Task: estimate the r2SCAN+rVV10 result for NaSc3S4 (#166).
Answer: ΔE_f -2.10 eV/atom

Q: What does PBEsol give for Ag4Si2SeSTe4 (#8)?
A: The ΔE_f is -0.09 eV/atom.